{"formula": "hexagonal Mg2Th", "sg": "#191", "xc": "DFT (r2SCAN)", "cell volume V [Å³]": 80.19, "number of atoms in the cell": 3}
{"formula": "SiO2", "sg": "Pna21", "xc": "PET-OMat-S (machine-learned potential)", "unit cell volume (12 atoms) [Å³]": 186.2}
{"formula": "monoclinic Y3LaS6", "sg": "#11", "xc": "DFT (r2SCAN)", "unit-cell volume [Å³]": 482.6, "number of formula units Z": 2}
{"formula": "tetragonal Ru2CaBaO6", "sg": "#123", "xc": "DFT (PBE)", "unit cell volume [Å³]": 126.3, "number of formula units Z": 1, "volume per atom [Å³]": 12.63}
{"formula": "CuBe2AlTe4", "sg": "I-42m", "xc": "r2SCAN+rVV10", "volume of the unit cell [Å³]": 395.2, "number of atoms in the cell": 16}
{"formula": "Hf2Zr2N3", "sg": "R3m", "xc": "DFT (PBE)", "unit cell volume (hexagonal axes) [Å³]": 287.0, "number of formula units Z": 3, "volume per atom [Å³]": 13.67}
{"formula": "monoclinic PbCaO2", "sg": "#15", "xc": "DFT (r2SCAN)", "unit cell volume (16 atoms) [Å³]": 257.3}
{"formula": "orthorhombic W2Ni2TiHf", "sg": "#44", "xc": "DFT (PBEsol)", "conventional cell volume (12 atoms) [Å³]": 181.2}
{"formula": "triclinic Ti3ZrO8", "sg": "#1", "xc": "PET-MAD-S 1.6 (machine-learned potential)", "volume of the unit cell [Å³]": 125.2, "number of formula units Z": 1}
{"formula": "Te2Se", "sg": "P63mc", "xc": "r2SCAN+rVV10", "volume of the unit cell (Z = 2) [Å³]": 182.8}
{"formula": "monoclinic WMo3S4Se4", "sg": "#6", "xc": "MACE-MPA-0+D3(BJ) (machine-learned potential)", "conventional cell volume [Å³]": 229.0, "number of formula units Z": 1}
{"formula": "cubic AlPtLi2", "sg": "#216", "xc": "DFT (PBEsol)", "volume of the conventional unit cell [Å³]": 215.3, "number of atoms in the cell": 16}
{"formula": "Ti5Fe4Ru", "sg": "P4/m", "xc": "DFT (r2SCAN)", "cell volume [Å³]": 130.6, "number of formula units Z": 1, "volume per atom [Å³]": 13.06}
{"formula": "Co7Si4", "sg": "P-6m2", "xc": "DFT (PBE)", "cell volume [Å³]": 124.6, "number of formula units Z": 1, "volume per atom [Å³]": 11.33}
{"formula": "Cd2Mg3S4Te", "sg": "R3m", "xc": "DFT (PBE)", "unit cell volume (hexagonal axes, 30 atoms) [Å³]": 782.2}
{"formula": "triclinic HgPb3Se4", "sg": "#1", "xc": "DFT (PBEsol)", "unit cell volume [Å³]": 445.0, "number of formula units Z": 2}
{"formula": "orthorhombic CdSe5", "sg": "#31", "xc": "PBE+D3(BJ)", "cell volume (Z = 2) [Å³]": 383.3}
{"formula": "WCoPt", "sg": "Imm2", "xc": "DFT (PBEsol)", "volume of the conventional unit cell [Å³]": 80.88, "number of formula units Z": 2}
{"formula": "monoclinic zirconium molybdate", "sg": "#12", "xc": "OFR2", "remark": "doubtful: it relaxed to a cell whose proportions differ from the given one's by over 8%", "cell volume V [Å³]": 323.1, "number of formula units Z": 2}
{"formula": "rhombohedral NaRbBr2", "sg": "#166", "xc": "r2SCAN+SOC", "unit cell volume (hexagonal axes) [Å³]": 399.5, "number of formula units Z": 3}
{"formula": "monoclinic Pt3CoGeSi3", "sg": "#6", "xc": "DFT (PBEsol)", "unit cell volume [Å³]": 114.5, "number of atoms in the cell": 8}
{"formula": "La6As2SbBi3", "sg": "C2/m", "xc": "DFT (PBEsol)", "unit-cell volume [Å³]": 782.1, "number of formula units Z": 2}
{"formula": "orthorhombic VTaGe", "sg": "#74", "xc": "MACE-MPA-0 (machine-learned potential)", "volume of the unit cell [Å³]": 184.1, "number of atoms in the cell": 12, "volume per atom [Å³]": 15.34}
{"formula": "tetragonal Hf2InAgO6", "sg": "#123", "xc": "DFT (PBE)", "unit cell volume (Z = 1) [Å³]": 135.9}